DFT results

At the DFT (r2SCAN) level, Ca2LaSbO6 (P21/c) shows a static dielectric constant of 31.9.
According to DFT (r2SCAN), YScO2S (P4mm) has a static dielectric constant of 13.2.
According to HSEsol, monoclinic Ga2Hg3S2Cl4 (No. 12) has a static dielectric constant of 9.2.
At the r²SCAN and r²SCAN+rVV10 level, triclinic C12H20 (No. 2) shows a static dielectric constant of 2.8.
According to r²SCAN+U and HSE06, orthorhombic Sr3Fe2O5 (strontium iron oxide) (No. 71) has a static dielectric constant of 14.0.
At the r²SCANh level, tetragonal La2MoO6 (lanthanum molybdenum oxide) (No. 121) shows a static dielectric constant of 14.3.
At the r²SCAN and r²SCAN+rVV10 level, orthorhombic ordered GeSe0.5S0.5 (No. 26) shows a static dielectric constant of 19.4.
At the DFT (r2SCAN) level, trigonal ordered CuGa0.5Al0.5O2 (No. 164) shows a static dielectric constant of 9.4.
According to DFT (r2SCAN), cubic Al3BN4 (No. 215) (at 3 GPa) has a static dielectric constant of 9.4.
According to DFT (r2SCAN), tetragonal K3CdH5 (potassium cadmium hydride) (No. 140) has a static dielectric constant of 8.5.
At the DFT (r2SCAN) level, hexagonal RbLa2TlSe4 (rubidium lanthanum thallium selenide) (No. 187) shows a static dielectric constant of 14.3.
Experiment gives Y3Fe5O12 (Ia-3d) a static permittivity of 15 (garnet, microwave frequency). At the revPBE+D3 level, Y3Fe5O12 (Ia-3d) shows a static dielectric constant of 25.9.
According to DFT (r2SCAN), triclinic ordered Hf0.75Zr0.25O2 (No. 2) has a static dielectric constant of 18.2.
According to r²SCAN and r²SCAN+rVV10, rhombohedral MgSe (magnesium selenide) (No. 160) has a static dielectric constant of 6.7.
According to r²SCAN+U and HSE06, rhombohedral NiPdO3 (nickel palladium oxide) (No. 148) has a static dielectric constant of 11.1.
At the r²SCAN and r²SCAN+rVV10 level, Bi5Al3Cl12 (R-3c) shows a static dielectric constant of 11.5.
According to r²SCAN+U and HSE06, AgMnAs2O7 (C2) has a static dielectric constant of 10.9.
Measurements on unstrained Bi2SiO5 (orthorhombic, Cmc21) find a static permittivity of 30. At the DFT (r2SCAN) level, orthorhombic Bi2SiO5 (No. 36) (+3.6% shear strain between [001] and [010]) shows a static dielectric constant of 32.0.
At the DFT (r2SCAN) level, PtScTaO6 (P42nm) shows a static dielectric constant of 18.7.
At the DFT (PBEsol) level, tetragonal ordered BeZn0.5Hg0.5S2 (No. 111) (-1% biaxial strain in the (001) plane) shows a static dielectric constant of 10.3.
At the r²SCAN and r²SCAN+rVV10 level, orthorhombic La3AlS6 (lanthanum aluminum sulfide) (No. 36) shows a static dielectric constant of 12.8.
As measured, BaTa2O6 (phase not stated) has a static permittivity of 22 (film). At the hybrid DFT (HSE06) level, orthorhombic BaTa2O6 (barium tantalum oxide) (No. 55) shows a static dielectric constant of 45.5.
At the DFT (PBEsol) level, Na5NpO6 (C2/m) (+0.75% biaxial strain in the (100) plane) shows a static dielectric constant of 13.0.
At the DFT (PBEsol) level, O3-CoNaO2 (-1% uniaxial strain along [1-100]) (remark: doubtful) shows a static dielectric constant of 10.9.
At the r²SCAN+rVV10 level, orthorhombic K4GeSe4 (No. 62) shows a static dielectric constant of 6.5.
At the DFT (r2SCAN) level, BaTiO(BO3)F (P1) shows a static dielectric constant of 10.1.
At the DFT (PBEsol) level, orthorhombic SnBePAs (No. 24) (remark: doubtful) shows a static dielectric constant of 14.3.
According to r²SCAN and HSE06, monoclinic Na2RuO3 (sodium ruthenium oxide) (No. 15) has a static dielectric constant of 10.8.
According to DFT (PBEsol), rhombohedral Y2OH4 (No. 166) (remark: doubtful) has a static dielectric constant of 20.5.
According to DFT (PBEsol), tetragonal HfAgLi2NaS4 (No. 111) has a static dielectric constant of 6.3.
At the DFT (PBEsol) level, monoclinic FrAgCu2Se2 (francium silver copper selenide) (No. 12) (+2% biaxial strain in the (010) plane, other dimensions held) shows a static dielectric constant of 7.6.
According to DFT (r2SCAN), rhombohedral Y6MoO12 (yttrium molybdenum oxide) (No. 148) (-3% uniaxial strain along [11-20]) has a static dielectric constant of 26.3.